Simulation summary

| compound | space group | method | density-of-states mass of the electrons [mₑ] | density-of-states mass of the holes [mₑ] | electrons' least distance to the next band, among the states near their edge [eV] | electron mass in the lightest direction [mₑ] | electron mass in the heaviest direction [mₑ] | distance from the electrons' edge to the other spin's [eV] |
|---|---|---|---|---|---|---|---|---|
| strontium yttrate (SrY₂O₄) | Pnma, #62 | r2SCAN+rVV10 | 0.85 | 2.91 | 0.35 | 0.57 | 1.32 | 0.00 |